formula & space group & theory & result \\
\hline
Ra2LuAmO6 & Fm-3m & DFT (r2SCAN) & distance to the next valence band of its spin 0.06 eV \\
MnCsIO$_6$ & P312 & DFT (r2SCAN) & distance to the next valence band of its spin 0.17 eV \\
FeAlO3 & Pnma & r2SCAN+U & distance to the next valence band of its spin 0.00 eV \\
Fe$_8$Ba$_6$S$_{15}$ & I4/m & DFT (r2SCAN) & distance to the next valence band of its spin 0.00 eV \\
Cs2ReI5Br & I4mm & r2SCAN+rVV10 & distance to the next valence band of its spin 0.02 eV \\
Cu-MOF-74 (C$_8$H$_2$Cu$_2$O$_6$) & - & r2SCAN+rVV10 & distance to the next valence band of its spin 0.00 eV \\
IrCs$_2$BrCl$_5$ & I4mm & r2SCAN+rVV10 & distance to the next valence band of its spin 0.04 eV \\
MnPbSr$_2$Br$_8$ & P2/m & r2SCAN+U+rVV10 & distance to the next valence band of its spin 0.15 eV \\
PuAgRbTe$_3$ & Cmcm & r2SCAN+rVV10 & distance to the next valence band of its spin 0.00 eV \\
PtMnO$_4$ & P2$_1$/c & r2SCAN+U & distance to the next valence band of its spin 0.22 eV \\
Rb2LiVCl6 & C2/m & r2SCAN+U+rVV10 & distance to the next valence band of its spin 0.00 eV \\
LiCu$_2$BP$_2$O$_{10}$H$_2$ & P2$_1$2$_1$2$_1$ & DFT (r2SCAN) & distance to the next valence band of its spin 0.00 eV \\
NiZnAs$_2$O$_7$ & P2$_1$/c & r2SCAN+U & distance to the next valence band of its spin 0.00 eV \\
MnAg$_3$Na$_3$Cl$_8$ & R$\bar{3}$m & r2SCAN+U & distance to the next valence band of its spin 0.00 eV \\
MgVSiO5 & P1 & r2SCAN+U & distance to the next valence band of its spin 0.16 eV \\
PuBiRb$_2$Se$_4$ & P2/m & r2SCAN+rVV10 & distance to the next valence band of its spin 0.00 eV \\
Sr10Fe5WMo4O30 & P-1 & r2SCAN+U & distance to the next valence band of its spin 0.27 eV \\
UNaCsCl$_6$ & P$\bar{3}$1c & r2SCAN+U & distance to the next valence band of its spin 0.00 eV; distance to the valence top of the other spin 1.56 eV \\
PaTlCsBr$_6$ & P$\bar{3}$1c & r2SCAN+rVV10 & distance to the next valence band of its spin 0.00 eV; distance to the valence top of the other spin 2.07 eV \\
PaCeSr$_2$O$_6$ & P2$_1$/c & DFT (r2SCAN) & distance to the next valence band of its spin 0.00 eV \\
Co$_2$CeCs$_2$O$_6$ & R$\bar{3}$m & r2SCAN+U & distance to the next valence band of its spin 0.02 eV \\
V$_3$Sn$_2$Cr$_3$Li$_4$O$_{16}$ & P1 & r2SCAN+U & distance to the next valence band of its spin 0.04 eV \\
PuBeF$_5$ & C2/c & DFT (r2SCAN) & distance to the next valence band of its spin 0.00 eV \\
NpRh$_2$Na$_2$S$_6$ & C2/m & DFT (r2SCAN) & distance to the next valence band of its spin 0.12 eV \\